DFT (r2SCAN) run on RhYTe in F4̄3m, -2.4% biaxial strain in the (111) plane, other dimensions held finished: mean nearest-neighbor separation = 2.760 angstrom, d_min(Te–first shell) = 2.759 angstrom, distance from Te to its farthest first-shell neighbor = 2.808 angstrom
hybrid DFT (HSE06) run on Ag3AsS4 in Pmn21, +2.25% shear strain between [100] and [010] finished: mean nearest-neighbor separation = 2.318 angstrom, d_min(As–first shell) = 2.174 angstrom, distance from As to its farthest first-shell neighbor = 2.190 angstrom
DFT (PBEsol) run on PtGeF₄ in Pmn2₁, on the lattice of NiGeF4 finished: mean nearest-neighbor separation = 1.976 angstrom, average distance from the Pt site to its 6 nearest neighbors = 2.205 angstrom
DFT (r2SCAN) run on BiPb₂Ba₄AsSb₂ in Pm, on the lattice of Ba4Hg2BiAsSb2 finished: mean nearest-neighbor separation = 3.091 angstrom, average distance from the Pb site to its first coordination shell = 3.232 angstrom